[bond-order (force field)] zincblende CdSe (F-43m, cubic), under biaxial strain of +1% in the (001) plane, other dimensions fixed: elastic strain energy = 2.010 meV atom⁻¹, mean in-plane stress (negative in compression) = 1.097 GPa
[SevenNet-0 (machine-learned potential)] antifluorite Rb2S (Fm-3m, cubic), under biaxial strain of +1.6% in the (001) plane, other dimensions fixed: elastic strain energy = 2.287 meV atom⁻¹, mean in-plane stress (negative in compression) = 0.553 GPa